L10 AgAu was studied in DFT (PBE), where its volume of the conventional unit cell (Z = 1) equals 35.83 Å³.